WTe9O30 (R-3) was studied in r²SCAN, where its unit cell volume (hexagonal axes, 120 atoms) equals 1397 Å³.
Within TPSS, mercury(II) molybdate (P2/c) is found to have a cell volume of 160.8 Å³ and a number of formula units Z of 2.
Li₂IrMg (I4/mmm) was studied in SG4, where its unit cell volume (8 atoms) equals 114.8 Å³.
Within r²SCAN, VSi (P213) is found to have a unit cell volume of 104.6 Å³ and a number of atoms in the cell of 8.
Within r2SCAN+U+rVV10, MnWO4(SeO3) (P-3) is found to have a unit cell volume of 719.4 Å³, a number of formula units Z of 6 and a volume per atom of 11.99 Å³.
Mg₂BaTeS₂ (Immm) was studied in HSE, where its cell volume equals 315.0 Å³ and its number of atoms in the cell equals 12.
Li₆CSe (P-6m2) was studied in SCAN, where its volume of the unit cell equals 105.8 Å³ and its number of atoms in the cell equals 8.
Within MS-PBEl, BeCdZn2S4 (R3m) is found to have a unit cell volume (hexagonal axes) of 479.7 Å³ and a number of atoms in the cell of 24.
PtNiFe₂ (P4/mmm) was studied in r²SCAN, where its unit-cell volume (Z = 1) equals 50.56 Å³.
Within r²SCAN, BiRhCa₄ (C2/c) is found to have a unit-cell volume (24 atoms) of 746.2 Å³.
Within MACE-MPA-0 (machine-learned potential), A15 PdTi₃ is found to have a unit cell volume (8 atoms) of 129.2 Å³ and a volume per atom of 16.15 Å³.
LuNaO₂ (R-3m) was studied in MACE-MPA-0 (machine-learned potential), where its unit cell volume (hexagonal axes) equals 159.7 Å³ and its number of atoms in the cell equals 12.
Cd₄PbTe₅ (Imm2) was studied in r²SCAN, where its conventional cell volume equals 750.5 Å³ and its number of formula units Z equals 2.
In₄BPAs₄ (Imm2) was studied in r²SCAN, where its unit cell volume (Z = 2) equals 493.0 Å³.
CrAlLi₃O₅ (Pna2₁) was studied in r2SCAN+U, where its volume of the unit cell equals 413.6 Å³, its number of formula units Z equals 4 and its volume per atom equals 10.34 Å³.
Within GGA-PBEsol, Ga6NSbP2As2 (Pm) is found to have a unit cell volume of 246.2 Å³ and a number of formula units Z of 1.
BiCu₂BaSb (P4/nmm) was studied in r2SCAN+rVV10, where its unit cell volume (10 atoms) equals 241.9 Å³ and its volume per atom equals 24.19 Å³.
Within r2SCAN+D3(BJ)-ATM, Ca₄N₂HCl (R-3m) is found to have a unit cell volume (hexagonal axes, 24 atoms) of 412.2 Å³.
Within r²SCAN, wurtzite-kesterite ZnAg₂SiS₄ is found to have a volume of the unit cell of 333.5 Å³, a number of atoms in the cell of 16 and a volume per atom of 20.85 Å³.
Cr₃N (P6₃22) was studied in HSE, where its cell volume V (8 atoms) equals 77.59 Å³.
Within r²SCAN, NaReF6 (R-3m) is found to have a cell volume (hexagonal axes, 24 atoms) of 321.3 Å³.
gold (Im-3m) was studied in GGA-PBEsol, where its unit cell volume equals 34.08 Å³ and its number of atoms in the cell equals 2.
MnFe3Ge6 (P-4c2) was studied in r²SCAN, where its cell volume (20 atoms) equals 288.0 Å³ and its volume per atom equals 14.40 Å³.
Within r²SCAN, ordered Ga₀.₇₅Al₀.₂₅As (P3m1) is found to have a conventional cell volume (8 atoms) of 183.3 Å³ and a volume per atom of 22.91 Å³.
Within HSE, Ba₄SbSe₂Br (I4/mmm) is found to have a unit-cell volume of 627.6 Å³, a number of formula units Z of 2 and a volume per atom of 39.22 Å³.
Within r2SCAN+D3(BJ)-ATM+SOC, Ag₂S₃ (R-3m) is found to have a unit cell volume (hexagonal axes, 15 atoms) of 264.4 Å³.
Bi3SbS2Te4 (Pm) was studied in rVV10, where its volume of the conventional unit cell (Z = 1) equals 326.5 Å³.
Within GGA-PBEsol, MoWTaP₃ (Amm2) is found to have a volume of the unit cell (12 atoms) of 175.3 Å³.
Within MEAM (force field), PtCo₅ (P2/m) is found to have a conventional cell volume (6 atoms) of 72.70 Å³.
Within GGA-PBEsol, TiCo (Pm-3m) is found to have a volume of the conventional unit cell of 25.24 Å³ and a number of atoms in the cell of 2.
Within r²SCAN, In2VCl5Br (I4mm) is found to have a unit cell volume of 474.5 Å³, a number of formula units Z of 2 and a volume per atom of 26.36 Å³.
HfSc₂MgO₆ (R-3) was studied in BLYP, where its conventional cell volume (hexagonal axes) equals 382.9 Å³, its number of formula units Z equals 3 and its volume per atom equals 12.76 Å³.